First-principles data

Within MACE-MPA-0 (machine-learned potential), Zr3Ni (Pm-3n) (remark: without LO-TO splitting) is found to have a top zone-centre optical mode of 136 1/cm. V₂Ir₃ (No. 139) was studied in DFT (r2SCAN) (remark: without LO-TO splitting), where its top zone-centre optical mode equals 283 1/cm. Cu₂AlBS₄ (No. 82) was studied in DFT (r2SCAN) (remark: without LO-TO splitting), where its top zone-centre optical mode equals 604 1/cm. SrNb₂O₆ (No. 14) was studied in DFT (r2SCAN) (remark: without LO-TO splitting), where its top zone-centre optical mode equals 889 1/cm. Within r²SCAN+U, Sr₂LaFe₃O₉ (No. 164) (remark: has imaginary modes; without LO-TO splitting) is found to have a top zone-centre optical mode of 675 1/cm. Within DFT (LDA), InAlPBi (No. 115) (remark: without LO-TO splitting) is found to have a top zone-centre optical mode of 360 1/cm. Within DFT-PBEsol, BaIrSiO₆ (No. 149) (remark: doubtful; without LO-TO splitting) is found to have a top zone-centre optical mode of 735 1/cm. LaCd (No. 63) was studied in DFT-PBEsol (remark: without LO-TO splitting), where its top zone-centre optical mode equals 141 1/cm. K2Se (Pnma) was studied in DFT-PBEsol (remark: without LO-TO splitting), where its top zone-centre optical mode equals 156 1/cm. Within HSE12, YNi₄In (No. 216) (remark: without LO-TO splitting) is found to have a top zone-centre optical mode of 300 1/cm. CdZnSeTe (No. 156) was studied in Stillinger-Weber (force field) (remark: without LO-TO splitting), where its top zone-centre optical mode equals 305 1/cm. Within PET-MAD-S 1.6 (machine-learned potential), VTa₅C₆ (No. 12) (remark: without LO-TO splitting) is found to have a top zone-centre optical mode of 675 1/cm. Within r²SCAN+U, CeH₂CP₂O₆ (No. 12) (remark: without LO-TO splitting) is found to have a top zone-centre optical mode of 3080 1/cm. Within hybrid DFT (HSE06), ScZr₄Al (No. 65) (remark: without LO-TO splitting) is found to have a top zone-centre optical mode of 235 1/cm. Within MACE-MPA-0 (machine-learned potential), FePt3B4 (Pmm2) (remark: without LO-TO splitting) is found to have a top zone-centre optical mode of 616 1/cm. Co₆Zn₃Si₂Ge (No. 65) (+2% biaxial strain in (001), no Poisson relaxation) was studied in DFT (r2SCAN) (remark: without LO-TO splitting), where its top zone-centre optical mode equals 349 1/cm. Within PET-OMat-S (machine-learned potential), TiWPtAl₅ (No. 25) (remark: without LO-TO splitting) is found to have a top zone-centre optical mode of 376 1/cm. Within DFT (r2SCAN), AgBi2SbO6 (R3) (remark: without LO-TO splitting) is found to have a top zone-centre optical mode of 624 1/cm. Within r²SCANh, CuAlGeSe₄ (No. 82) (remark: without LO-TO splitting) is found to have a top zone-centre optical mode of 366 1/cm. Within DFT (r2SCAN), NbRu3Si4 (R3) (remark: without LO-TO splitting) is found to have a top zone-centre optical mode of 434 1/cm. Sm₃Cu₃Sb₄ (No. 220) was studied in DFT (r2SCAN) (remark: without LO-TO splitting), where its top zone-centre optical mode equals 192 1/cm. YIn₄N₅ (No. 119) was studied in DFT-PBEsol (remark: without LO-TO splitting), where its top zone-centre optical mode equals 586 1/cm. Mg₂Zn₃S₃Se₂ (No. 160) was studied in DFT-PBEsol (remark: without LO-TO splitting), where its top zone-centre optical mode equals 394 1/cm. Within PET-OMat-S (machine-learned potential), NbIrCo₂ (No. 123) (+1.6% biaxial strain parallel to (110)) (remark: without LO-TO splitting) is found to have a top zone-centre optical mode of 213 1/cm.